Simulation summary

Sr5Si2Bi (space group I4/mcm) was studied in r2SCAN, where its conventional cell volume (Z = 4) equals 1088 Å³. Within r2SCAN, MgAg7 (space group P-6m2) is found to have a conventional cell volume of 139.0 Å³ and a number of atoms in the cell of 8. Within LAK, tetragonal Cd2STe (space group P-4m2) is found to have a conventional cell volume of 127.0 Å³ and a number of atoms in the cell of 4. Within vdW-DF-cx, ZrMoO4 (space group C2/m) is found to have a conventional cell volume of 273.4 Å³, a number of atoms in the cell of 24 and a volume per atom of 11.39 Å³.